DFT results

CaZnOS in P63mc, #186, point defect F_S by r2SCAN with HSE06 band edges (remark: further charges may be stable) => luminescence band width at room temperature for capture of a hole by the defect with charge -1 0.63 eV